First-principles data

r2SCAN meta-GGA gives Cd2BeO3 [Cmc21] an electron Fröhlich coupling constant of 1.01, an electron polaron binding energy of 64 meV, a polaron-renormalized electron effective mass of 0.31 mₑ, an α_h of 2.79, an E_b (hole polaron) of 183 meV and a polaron-renormalised hole mass of 3.7 mₑ. r2SCAN meta-GGA gives Ba2AgInO4 [P4/mmm] an electron Fröhlich coupling constant of 1.95, an electron polaron binding energy of 77 meV, a polaron-renormalized electron effective mass of 0.47 mₑ and a mean energy of the longitudinal polar phonons of 39 meV. r2SCAN+rVV10 and r2SCAN predicts that Sr9As4S15 [R3m] has an electron Fröhlich coupling constant of 1.88, an electron polaron binding energy of 59 meV, a polaron-renormalized electron effective mass of 1.1 mₑ, an α_h of 3.51, an E_b (hole polaron) of 114 meV and a polaron-renormalised hole mass of 6.7 mₑ. r2SCAN meta-GGA gives MgAl2O4 [P3m1] an electron Fröhlich coupling constant of 1.68, an electron polaron binding energy of 170 meV, a polaron-renormalized electron effective mass of 0.57 mₑ, an α_h of 11.9 and a mean energy of the longitudinal polar phonons of 99 meV. r2SCAN+rVV10 and r2SCAN gives TlTmSe2 [R-3m] an electron Fröhlich coupling constant of 2.23, an electron polaron binding energy of 45 meV, a polaron-renormalized electron effective mass of 1.4 mₑ, an α_h of 1.25, an E_b (hole polaron) of 25 meV and a polaron-renormalised hole mass of 0.34 mₑ. r2SCAN+rVV10 and r2SCAN predicts that ScPSe3S [P-1] has an electron Fröhlich coupling constant of 1.06, an electron polaron binding energy of 34 meV, an α_h of 1.24, an E_b (hole polaron) of 40 meV, a polaron-renormalised hole mass of 1.8 mₑ and a mean energy of the longitudinal polar phonons of 31 meV. r2SCAN meta-GGA gives Tl2Ti4O9 [C2/m] an electron Fröhlich coupling constant of 7.05, an α_h of 7.26 and a mean energy of the longitudinal polar phonons of 49 meV. r2SCAN meta-GGA gives ZnGaAlF6 [P312] an electron Fröhlich coupling constant of 5.99, an α_h of 9.62 and a mean energy of the longitudinal polar phonons of 33 meV. r2SCAN+rVV10 and r2SCAN gives Ba4TiSb4 [P4_2/nmc] an electron Fröhlich coupling constant of 1.15, an electron polaron binding energy of 19 meV, a polaron-renormalized electron effective mass of 0.75 mₑ, an α_h of 1.19, an E_b (hole polaron) of 20 meV and a polaron-renormalised hole mass of 0.88 mₑ. r2SCAN meta-GGA predicts that BaNd2O4 [Pnma] has an electron Fröhlich coupling constant of 2.64, an electron polaron binding energy of 156 meV, a polaron-renormalized electron effective mass of 1.3 mₑ and a mean energy of the longitudinal polar phonons of 57 meV. r2SCAN meta-GGA gives MgZn2WO6 [R3] an electron Fröhlich coupling constant of 3.34, an electron polaron binding energy of 240 meV, a polaron-renormalized electron effective mass of 3.7 mₑ and a mean energy of the longitudinal polar phonons of 69 meV. r2SCAN+rVV10 and r2SCAN gives Mg2In2Se5 [P-3m1] an electron Fröhlich coupling constant of 0.668, an electron polaron binding energy of 18 meV, a polaron-renormalized electron effective mass of 0.16 mₑ and a mean energy of the longitudinal polar phonons of 26 meV. r2SCAN+rVV10 and r2SCAN gives Sc(NH3)Cl3 [P-1] an electron Fröhlich coupling constant of 7.03 and a mean energy of the longitudinal polar phonons of 37 meV. r2SCAN meta-GGA predicts that chalcopyrite MgSiP2 has an electron Fröhlich coupling constant of 0.287, an electron polaron binding energy of 16 meV, a polaron-renormalized electron effective mass of 0.37 mₑ, an α_h of 0.326, an E_b (hole polaron) of 18 meV and a polaron-renormalised hole mass of 0.45 mₑ. r2SCAN meta-GGA gives GeAs2O7 [P-1] an electron Fröhlich coupling constant of 1.75, an electron polaron binding energy of 127 meV, a polaron-renormalized electron effective mass of 0.63 mₑ, an α_h of 6.31 and a mean energy of the longitudinal polar phonons of 71 meV. r2SCAN meta-GGA predicts that DyBi2O4Cl [P4/mmm] has an electron Fröhlich coupling constant of 1.47, an electron polaron binding energy of 71 meV, a polaron-renormalized electron effective mass of 0.38 mₑ, an α_h of 2.92, an E_b (hole polaron) of 144 meV and a polaron-renormalised hole mass of 2.1 mₑ. r2SCAN meta-GGA gives β-Ga2O3 [C2/m] an electron Fröhlich coupling constant of 1.24, an electron polaron binding energy of 91 meV, a polaron-renormalized electron effective mass of 0.33 mₑ and a mean energy of the longitudinal polar phonons of 73 meV. r2SCAN meta-GGA gives YScO2Se [P21/m] an electron Fröhlich coupling constant of 2.22, an electron polaron binding energy of 105 meV, a polaron-renormalized electron effective mass of 1.3 mₑ, an α_h of 2.50, an E_b (hole polaron) of 120 meV and a mean energy of the longitudinal polar phonons of 46 meV. r2SCAN meta-GGA gives LuBi2O4Cl [P4/mmm] an electron Fröhlich coupling constant of 1.43, an electron polaron binding energy of 69 meV, a polaron-renormalized electron effective mass of 0.37 mₑ and a mean energy of the longitudinal polar phonons of 48 meV. r2SCAN meta-GGA gives BaGaF5 [P2_12_12_1] an electron Fröhlich coupling constant of 4.64, an electron polaron binding energy of 197 meV, a polaron-renormalized electron effective mass of 1.9 mₑ and a mean energy of the longitudinal polar phonons of 40 meV. r2SCAN+U predicts that IrV3O9 [C2/c] has an electron Fröhlich coupling constant of 0.985, an electron polaron binding energy of 85 meV and a mean energy of the longitudinal polar phonons of 85 meV. r2SCAN meta-GGA gives CsSbO(OH)4 [P-1] an electron Fröhlich coupling constant of 3.23, an electron polaron binding energy of 132 meV, a polaron-renormalized electron effective mass of 0.98 mₑ, an α_h of 16.8 and a mean energy of the longitudinal polar phonons of 39 meV. r2SCAN meta-GGA gives BaCaGe [Pnma] an electron Fröhlich coupling constant of 0.602, an electron polaron binding energy of 10 meV, a polaron-renormalized electron effective mass of 0.36 mₑ, an α_h of 1.03, an E_b (hole polaron) of 18 meV and a polaron-renormalised hole mass of 1.0 mₑ. r2SCAN meta-GGA predicts that Na3PS4 [I-43m] has an electron Fröhlich coupling constant of 3.24, an electron polaron binding energy of 82 meV, a polaron-renormalized electron effective mass of 1.2 mₑ, an α_h of 4.43, an E_b (hole polaron) of 114 meV and a polaron-renormalised hole mass of 4.0 mₑ.